DFT results

BEEF-vdW predicts that CdHg4Se5 (I-4) has a cell volume V of 633.2 Å³ and a number of formula units Z of 2.
DFT-PBEsol predicts that LaNiNb2O7F (P4/mmm) has a cell volume V (Z = 1) of 170.7 Å³.
DFT (LDA) predicts that TiAg (P4/nmm) has a cell volume V of 63.86 Å³, a number of atoms in the cell of 4 and a volume per atom of 15.96 Å³.
r2SCAN+rVV10 predicts that Ca2YAgSe4 (P2/m) has a cell volume V (Z = 1) of 198.0 Å³.